{"compound": "LaLiPd2", "space_group": "Pmmn", "system": "(012) face", "method": "DFT-r2SCAN", "surface formation energy [J m-2]": 0.91}
{"compound": "C12H11N3", "space_group": "P2_1", "method": "DFT-HSE06", "computed lowest direct bandgap [eV]": 3.27, "computed E_g (with SOC) [eV]": 3.25}